First-principles data

formula	space group	system	theory	remark	result
NaLiCuOF2	P-1	-	r2SCAN	-	calculated minimum direct band gap 0.54 eV
Pd2Ag2Al	I4/mmm, #139	-	r2SCAN	-	electric field gradient Vzz at Al -0.58 ×10²¹ V/m²; EFG asymmetry parameter η at the Al site 0.00; absolute value of eQV_zz/h at the aluminum nucleus 2.06 MHz; frequency of the uppermost Al NQR line 0.618 MHz
KBiO2	C2/c, #15	-	r2SCAN	-	a-axis lattice thermal conductivity at room temperature (r2SCAN, phonon BTE) 2.22 W/m-K; lattice contribution to the thermal conductivity along b at room temperature (Boltzmann transport, r2SCAN meta-GGA) 1.24 W/m-K; κL along c at room temperature (r2SCAN-BTE) 2.32 W/m-K; phonon MFP at 50% of cumulative κL at room temperature from the Boltzmann transport equation with r2SCAN 28.4 nm; Tr(κL)/3 of the isotopically pure material at room temperature (BTE, r2SCAN functional) 2.36 W/m-K; four-phonon contribution to the total scattering rate of heat-carrying phonons at room temperature (BTE, r2SCAN) 10.3 %
P6/mmm MgB2(0001) on Cmcm ZrTe5(010)	-	-	r2SCAN+rVV10	-	interface separation energy 0.81 J m-2; shortest interatomic distance across the interface 2.71 Å; CPD -0.10 eV
Zn2Cd3S3Te2	C2	-	PET-OMAD-S (machine-learned potential)	-	aggregate shear-wave velocity VS 1.948 km s⁻¹; θD from elastic constants 221.0 K
HoCuIn	P-62m	-	r2SCAN	without LO-TO splitting	highest-frequency Γ mode without LO–TO splitting 181 cm-1
Ni6GaSb	P4/mmm, #123	-	r2SCAN	-	electric field gradient Vzz at Ga -0.32 ×10²¹ V/m²; EFG asymmetry parameter η at the Ga site 0.00; absolute value of eQV_zz/h at the gallium nucleus 1.30 MHz; frequency of the uppermost Ga NQR line 0.652 MHz; electric field gradient Vzz at Sb 3.26 ×10²¹ V/m²; EFG asymmetry parameter η at the Sb site 0.00
Sc2Cu2In(111) surface	P4/mbm, #127	-	r2SCAN	-	WF 3.56 eV
Cs3SmP2S8(101) surface	P2_1/c, #14	Cs (out of CsS) termination above a half layer of S, S, S (out of CsS), CsS, 2 P (out of CsP2S), CsS (out of CsP2S), Sm, 2 S, Cs (out of CsS), 2 S, a half layer of S, S, S (out of CsS) and 2 S	r2SCAN+rVV10	-	perpendicular relaxation of the outermost cesium atoms away from the slab's central plane -0.30 Å
Rb2NaGaSb2	Ibam	-	r2SCAN+rVV10	-	energy above the ground-state hull 0.0 meV atom⁻¹; cohesive energy per atom 2.47 eV/atom; mass density 4.12 g/cc; formation energy with SOC -0.570 eV/atom
Tm3Ir3Ga8	Immm, #71	-	r2SCAN	-	formation energy per atom -0.74 eV/atom
NbRuIrCo	Pmmm, #47	at 1.5 GPa	r2SCAN	-	unit-cell edge length a 3.757 Å; lattice parameter b 3.786 Å; unit-cell edge length c 3.848 Å; mass density 13.50 g/cc; average distance from each atom to its closest neighbor 2.667 Å; minimum distance from Ru to its nearest neighbors 2.667 Å
KH	Fm-3m	electrons	r2SCAN+SOC	-	thermopower S with 1e+18 carriers/cm³ at 600 K -630 uV/K; thermopower S with 1e+19 carriers/cm³ at 600 K -432 uV/K; thermopower S with 1e+20 carriers/cm³ at 600 K -239 uV/K; thermopower S with 1e+21 carriers/cm³ at 600 K -84 uV/K
AuAlSe2	Ibam, #72	at 600 K	r2SCAN+rVV10	-	median vg of heat-carrying phonons along the direction of lowest κ 0.90 km s⁻¹; median lifetime of heat-carrying phonons along the direction of lowest thermal conductivity 21 ps
CdZnS2	P-4m2	-	r2SCAN	-	largest electro-optic tensor element rij 2.99 pm/V; maximum n³r 38.5 pm/V; maximum electro-optic figure of merit n³r/ε (ε along the field) 4.28 pm/V
Ba2Fe2OSe2F2	I4/mmm, #139	-	r2SCAN	-	maximum phonon frequency 412 cm-1; phonon band center 171 cm-1; Debye characteristic temperature from the first moment of the phonon spectrum 328 K; width of the widest forbidden frequency range between phonon bands 14 cm-1; vibrational zero-point energy 31.8 meV atom⁻¹; constant-volume specific heat (Cv, 298 K) 0.351 J/g·K
Hf2CS	R3m, #160	-	r2SCAN	metallic, and in good metals electrons carry most of the heat	B/G ratio 1.38; longitudinal acoustic velocity 5.69 km s⁻¹; vt 3.45 km s⁻¹; vm 3.81 km s⁻¹; Debye temperature TD 462 K; minimum lattice thermal conductivity κ_min 1.2 W/m-K
Mg2SnS	R-3m, #166	-	r2SCAN	-	real part of the dielectric function at 633 nm -2.1; imaginary relative permittivity (2nk) at 633 nm 8.8
KTlY2Hg2Te6	Pmmn, #59	-	r2SCAN	-	formation energy per atom -1.02 eV/atom
Hf3ZrS7Te	P3m1	-	rVV10	doubtful	density of states within about 0.4 eV of the Fermi energy 0.198 states/eV per atom
tuite (TCP)	-	Ca vacancy, site 6c at 0 0 0.2, in the growth that favours it most	r2SCAN with HSE06 band edges	further charges may be stable	defect formation energy of the +1 charge state for EF at the valence band edge 3.57 eV; defect formation energy of the -1 charge state for EF at the valence band edge 3.67 eV; defect formation energy of the -2 charge state for EF at the valence band edge 5.32 eV
LaMnCuGe2	I-4m2, #119	-	r2SCAN	-	calculated electronic band gap 0.00 eV
RuRhAl12	Amm2, #38	neutral interstitial B, 28-atom cell	HSE06	-	density of states within about 0.4 eV of the Fermi energy 0.254 states/eV per atom
Zr5Sn3	P6_3/mcm, #193	-	r2SCAN	-	vibrational free energy at 50 K 27 meV atom⁻¹; vibrational free energy at 100 K 23 meV atom⁻¹; vibrational free energy at 200 K 3 meV atom⁻¹; vibrational free energy at 298 K -29 meV atom⁻¹; vibrational free energy at 600 K -169 meV atom⁻¹; vibrational free energy at 1000 K -415 meV atom⁻¹
cubic double perovskite Ba2ZnUO6	-	-	r2SCAN	-	compression modulus 122 GPa
La2RhAg	P2_1/m, #11	-	r2SCAN	-	DOS at EF 0.71 per eV per atom
Ag2VO2(AsO4)	P-1, #2	Mo on the As site, in the growth that favours it most	r2SCAN with HSE06 band edges	-	defect formation energy of the +1 charge state for EF at the valence band edge -0.87 eV; defect formation energy of the 0 charge state for EF at the valence band edge 1.45 eV; defect formation energy of the -1 charge state for EF at the valence band edge 4.09 eV
LaPdSi	P-6m2, #187	-	AM05	-	lowest zone-center optical phonon frequency (negative if imaginary) 97.26 cm-1
Co2Rh4Be3Al2	I4mm, #107	-	r2SCAN	-	modulus of rigidity (G) 113 GPa; Young's modulus of elasticity 287 GPa
La3SiTe2	Fddd, #70	-	r2SCAN+rVV10	-	compression modulus 59 GPa
Cs4CaPu3O12	R-3, #148	-	r2SCAN+U	-	formation energy per atom -2.56 eV/atom
Ag2ZnSiSe4	I-4	Se 3d5/2 core level	HSE06	-	core-level-to-VBM binding energy difference 52.86 eV